Calculated properties

According to DFT-r2SCAN, intermetallic BaNiAl4 in Pmma has a volumetric mass density of 4.06 g cm⁻³, a decomposition energy ΔE_d (compound minus competing phases) of 23 meV per atom, a cohesion energy of 3.92 eV atom⁻¹ and a DOS at the Fermi level of 0.30 per eV per atom.
According to DFT-r2SCAN, W23Si44Bi8As2 in P4/mmm has a volumetric mass density of 10.02 g cm⁻³, a decomposition energy ΔE_d (compound minus competing phases) of 23 meV per atom, a cohesion energy of 5.61 eV atom⁻¹ and a DOS at the Fermi level of 0.16 per eV per atom.
According to DFT-r2SCAN, intermetallic Pd6Cu3Sn in P21/m has a volumetric mass density of 10.90 g cm⁻³, a decomposition energy ΔE_d (compound minus competing phases) of 40 meV per atom, a cohesion energy of 4.19 eV atom⁻¹ and a DOS at the Fermi level of 0.34 per eV per atom.
At the DFT-r2SCAN level, LaTiVO6 (lanthanum titanium vanadium oxide) in Pna21 shows a volumetric mass density of 5.09 g cm⁻³, a decomposition energy ΔE_d (compound minus competing phases) of 88 meV per atom and a cohesion energy of 6.58 eV atom⁻¹.